Simulation summary

MnZr3N5 [P2/m, No. 10] was studied in r2SCAN, where its lead of parallel spins over the best other order equals -19 meV per magnetic atom.
Within HSE06, orthorhombic perovskite CaVO3 is found to have a lead of parallel spins over the best other order of -22 meV per magnetic atom.